DFT results

## Tb4Zn3Al (space group Im-3m)
r²SCAN results
width of the photon-energy interval showing hyperbolic behaviour: 0.00 eV
C*: 1
L* value: 78
CIELAB red–green component: 0.00
CIE b*: 1
smallest principal plasma frequency ħω_p: 3.85 eV

## Rb3Au4 (space group Cmcm)
r²SCAN results
width of the photon-energy interval showing hyperbolic behaviour: 0.00 eV
C*: 6
L* value: 69
CIELAB red–green component: -5
CIE b*: 3
smallest principal plasma frequency ħω_p: 1.91 eV

## Li2BaMg4 (space group I4/mmm)
r²SCAN results
width of the photon-energy interval showing hyperbolic behaviour: 0.00 eV
C*: 3
L* value: 88
CIELAB red–green component: -3
CIE b*: -2
smallest principal plasma frequency ħω_p: 3.89 eV